Simulation summary

Within WC, the (001) surface of WPd4 [I4/m] (7.6 Å film) (remark: doubtful: it includes the strain energy of another functional's geometry) is found to have a γ<sub>surf</sub> of 2.52 J m⁻².
The (100) surface of Ca24PtSn3O32 [Pm-3m] was studied in r²SCAN, where its γ<sub>surf</sub> equals 0.80 J m⁻².